With DFT (r2SCAN), we obtain for ordered AuGa0.5Al1.5 [P-4m2] an absorption of a small sphere in water (400 to 700 nm) of 21 μm²/μm³ and an absorption of a small sphere in water (700 to 1350 nm) of 3.2 μm²/μm³.
Calculations on BaIr2GeB [I4mm] with DFT (r2SCAN) yield an interband ε2 (0.5 eV) of 16, an interband ε2 (0.75 eV) of 11, an interband ε2 (1 eV) of 12, an interband ε2 (1.25 eV) of 15, an interband ε2 (1.5 eV) of 18 and an interband ε2 (2 eV) of 12.
Calculations on Ba3FeN3 [P63/m] with DFT (r2SCAN) yield a bulk modulus of 38 GPa.
Calculations on LaIrSiP [P4/nmm] with DFT (r2SCAN) yield a resistivity from phonons at 300 K (in the basal plane) of 42.32 μΩ cm, a resistivity from phonons at 300 K (along c) of 43.57 μΩ cm, an electron-phonon coupling constant λ of 0.444 and an electrons' mean free path at 300 K of 6.002 nm.
Calculations on C3S (Ca3SiO5) [P63mc] with DFT (r2SCAN) yield a calculated least direct gap of 3.38 eV.
Calculations on Mg5RuZn6 [Cmmm] with DFT (r2SCAN) yield a field gradient Vzz (Ru) of 2.22 ×10²¹ V/m², a field gradient's asymmetry (Ru) of 0.30, a quadrupole coupling size (Ru) of 24.7 MHz and a highest NQR line (Ru) of 7.28 MHz.
With DFT (r2SCAN), we obtain for BaGa2H2 [P-3m1] (remark: metallic, and in good metals electrons carry most of the heat) a bulk over shear modulus of 1.12, a longitudinal sound speed of 4.38 km/s, a transverse sound speed of 2.79 km/s, a mean sound speed of 3.07 km/s, a Debye temperature of 352 K and a minimum lattice thermal conductivity of 0.82 W/(m K).
Calculations on clinopyroxene NaCrGe2O6 with r2SCAN+U yield an elastic constant (C11) of 200 GPa, an elastic constant (C12) of 69.4 GPa, an elastic constant (C13) of 56.8 GPa, an elastic constant (C22) of 175 GPa, an elastic constant (C23) of 58.7 GPa and an elastic constant (C33) of 224 GPa.
With DFT (r2SCAN), we obtain for NiCu7 [Fm-3m] an electrons per atom (filled shells, Ni 3d) of 9.0, a band centre from the Fermi level (filled shells, Ni 3d) of -1.38 eV, an electrons per atom (filled shells, Cu 3d) of 9.8 and a band centre from the Fermi level (filled shells, Cu 3d) of -2.95 eV.
With DFT (r2SCAN), we obtain for Ca5Pd6P6 [Pmma] a plasma frequency of 3.16 eV, a rms Fermi velocity of 4.80 ×10⁵ m/s, a resistivity times mean free path of 26.3 ×10⁻¹⁶ Ω m², a lowest plasma frequency of 1.84 eV, a highest plasma frequency of 4.32 eV and a resistivity times mean free path along best axis of 14.6 ×10⁻¹⁶ Ω m².
With DFT (PBEsol), we obtain for Cr2CSn [P63/mmc] (on the lattice of V2CSn) a net moment of 0.50 μB/atom.
With r2SCAN+U, we obtain for MgTi2O4 [Imma] an energy above hull of 60 meV/atom and a density of 3.94 g/cm³. Experimentally, MgTi2O4 (spinel, Fd-3m) has a density of 4.05 g/cm³ (pycnometry).
With DFT (r2SCAN), we obtain for ordered Ba0.5Sr0.5Ag [Fm-3m] a permittivity at 633 nm (ε1) of 2.6 and a permittivity at 633 nm (ε2) of 7.1.
Calculations on Cr5Ga [Cmmm] with DFT (r2SCAN) yield a mean electron mass of 0.97 m_e.
With hybrid DFT (HSE06), we obtain for SiYAlTiON glass (25 at.% Si, 4.6 at.% Y, 3.2 at.% Al, 2.5 at.% Ti, 61.6 at.% O and 3.2 at.% N) (remark: a learned potential made the glass) a calculated gap with tail states of 4.416 eV.
Calculations on Sc5As3Te2 [R-3m] (spin-orbit: if heavy) with the Boltzmann equation for a metal (r2SCAN, scaled by Ziman's formula, with PBEsol's spin-orbit correction) yield a phonon-limited resistivity at 77 K by Ziman's formula in r2SCAN, with any correction for spin-orbit coupling of 2.77 μΩ cm.
With r2SCAN+U, we obtain for MgNi2F6 [P-31m] a highest phonon frequency of 550 cm-1, a highest longitudinal phonon frequency at gamma of 550 cm-1, a mean phonon frequency of 302 cm-1, a Debye temperature of the mean phonon frequency of 580 K, a widest phonon gap of 0 cm-1 and a zero point energy of 56.2 meV/atom.
With HSE06 + spin-orbit coupling, we obtain for the interface of InxGa1−xAs (x = 0.5) with In0.3125Al0.25Ga0.4375As0.75Sb0.25, pseudomorphic on InP(001) an electron barrier from the first layer into the second of 0.329 eV, a hole barrier from the first layer into the second of -0.150 eV, a calculated first layer's gap of 0.652 eV and a calculated second layer's gap of 0.832 eV.
Calculations on La12SnGe4S28 [P1] with DFT (r2SCAN) yield a nearest neighbours (Ge–S) of 2.18 Å, a nearest neighbours (Sn–S) of 2.57 Å and a nearest neighbours (La–S) of 2.84 Å.
Calculations on CaCdGe [P-62m] with DFT (r2SCAN) yield a compliances at 0 K (S11 + S12) of 9.01 1/TPa, a compliances at 0 K (S13) of -2.86 1/TPa and a compliances at 0 K (S33) of 11.8 1/TPa.
With r2SCAN+rVV10, we obtain for Nb(110) in contact with Ti-terminated 312 MAX-type Ti3AlC2(0001) a work of separation of 4.39 J/m², a work of adhesion (at most twice the metal's surface energy) of 4.39 J/m², a contact angle of 39.5 degrees and a spacing of 2.55 Å.
Calculations on LaMg8Cu4 [I4/mmm] with DFT (r2SCAN) yield a wavelength (dip in reflectance) of 430 nm and a reflectance (dip in reflectance) of 57 %.
Calculations on TaPd [P4/nmm] (at 300 K) with DFT (r2SCAN) yield a median free path (heat carriers) of 21 nm, a median speed (heat carriers) of 2.0 km/s and a median lifetime (heat carriers) of 11 ps.
Calculations on Na(110) on TiO2-ended BaTiO3(001) (cubic perovskite structure) with r2SCAN+rVV10 (remark: this method failed a lab check: a work of adhesion's change between two substrates) yield a work of separation of 1.54 J/m², a work of adhesion (at most twice the metal's surface energy) of 0.53 J/m² and a contact angle of 0 degrees.